- rhombohedral GeSb2Te4 in R3m: r²SCAN+rVV10 electron DOS mass mde 1.3 m₀, 300 K effective density of conduction-band states NC 3.7e+19 per cm³, splitting between the lowest and second-lowest conduction bands 0.00 eV, hole effective mass 0.24 m₀, hole DOS effective mass 0.53 m₀, effective density of states in the valence band at room temperature 9.6e+18 per cm³